r²SCAN run on SrTa4O11 (space group P6322) finished: energy of the self-trapped electron level below the conduction band edge = 0.85 eV, electron self-trapping energy = 0.25 eV